[r2SCAN] F6 Li1 Rb1 Sn1 in P312, no. 149: cell volume = 151.5 Å³, number of atoms in the cell = 9